Simulation summary

Compound & Space group & Theory & Remark & Result \\
\hline
SrBa$_3$ & P2/m & r²SCAN & - & magnetic moment 0.00 μB/formula unit \\
TaCoNi$_2$O$_6$ & R3 & AM05 & another spin order may be lower & net moment per formula unit 4.04 μB \\
SnTi$_2$LaC & P4/mmm & r2SCAN+SOC & another spin order may be lower & net magnetic moment 2.57 μB/formula unit \\
Ni$_5$Hf & P6/mmm & r²SCAN & - & magnetic moment per formula unit 1.58 μB \\
VMoSe$_4$ & P-6m2 & B3LYP & - & net moment 1.00 μB/formula unit \\
Cu$_3$Co & Cmcm & r²SCAN & another spin order may be lower & net magnetic moment 1.78 μB/formula unit \\
TlCaF3 & Pm-3m & r²SCAN & - & magnetic moment 0.00 μB per formula unit \\
AlGaF$_4$ & P4/mmm & r2SCAN+D4 & - & magnetic moment per formula unit 0.00 μB \\